Formula & Symmetry & Theory & Result \\
\hline
rhombohedral Nb2AuC & R-3m & SevenNet-0 (machine-learned potential) & unit cell volume (hexagonal axes, Z = 3) 187.0 Å³; volume per atom 15.59 Å³ \\
TaPtSe4 & C2/c & PBE+D3(BJ) & volume of the conventional unit cell 513.5 Å³; number of atoms in the cell 24 \\
rhombohedral InTaO3 & R-3 & r2SCAN+rVV10 & conventional cell volume (hexagonal axes, Z = 6) 506.4 Å³ \\
trigonal BaTi2Se5 & P-3m1 & r2SCAN+rVV10 & unit cell volume 784.0 Å³; number of formula units Z 4; volume per atom 24.50 Å³ \\